Task: estimate the r2SCAN result for tetragonal CrPd<sub>5</sub>Bi [P4/mmm].
Answer: worst-axis ρ<sub>0λ</sub> 17.4 ×10⁻¹⁶ Ω m²

Q: What does r²SCAN with HSE06 band edges give for Si vacancy in Zn2GeSiN4 [P21] (remark: further charges may be stable)?
A: The emission FWHM at 300 K for hole capture in charge state 0 is 0.52 eV.

Task: estimate the HSE06 result for tetragonal SrGeF<sub>4</sub> [P4/nmm].
Answer: calculated direct band gap 5.32 eV and calculated E<sub>g</sub> (with SOC) 5.31 eV

Q: What does r²SCAN+rVV10 give for orthorhombic SrCaMgSbAs [Cmc2<sub>1</sub>] (temp. 600 K)?
A: The frequency ω at which the normalized cumulative κ<sub>L</sub> of 100 nm grains reaches 50% is 51 cm-1 and the frequency ω at which the normalized cumulative κ<sub>L</sub> of 100 nm grains reaches 90% is 105 cm-1.